Simulation summary

C₈H₁₀KNO₆S [#2]
functional: r2SCAN+rVV10
effective mass of electrons: 5.20 m_e

SrAgPO₄ [#63]
functional: WC
effective mass of electrons: 0.40 m_e

Na₂TeO₄ [#60]
functional: r2SCAN meta-GGA
effective mass of electrons: 0.53 m_e

Rb₂K₂AuBr₂Cl [#10]
functional: HSE06 hybrid DFT
effective mass of electrons: 0.67 m_e

Cu₂FeGeS₄ [#82]
functional: r2SCAN meta-GGA
effective mass of electrons: 2.80 m_e

PbZn3S4 [R3m]
functional: DFT (PBEsol)
effective mass of electrons: 0.64 m_e

ordered Ag₂Sn₀.₅Si₀.₅STe₂ [#8]
functional: r2SCAN+D3(BJ)
effective mass of electrons: 0.13 m_e

NbCoSn half-Heusler
functional: r2SCAN meta-GGA
effective mass of electrons: 1.40 m_e

RhOF [#59]
functional: r2SCAN+rVV10
effective mass of electrons: 0.44 m_e

RuAsP [#31]
functional: r2SCAN meta-GGA
effective mass of electrons: 0.75 m_e

ordered CdTe₀.₅Se₀.₅ [#115]
functional: DFT (PBEsol)
effective mass of electrons: 0.05 m_e

LiAlS₂ [#166]
functional: DFT (PBEsol)
effective mass of electrons: 0.51 m_e